## AlNb4C3 [P63/mmc, #194]
DFT (PBE) results
volume of the unit cell (16 atoms): 208.6 Å³